Simulation summary

r2SCAN+rVV10 run on TaNbTe4 [P1] finished: volume of the unit cell = 479.5 Å³, number of formula units Z = 3
r2SCAN+SOC run on Zr2MoAu [P4/mmm, #123] finished: unit cell volume = 76.52 Å³, number of formula units Z = 1, volume per atom = 19.13 Å³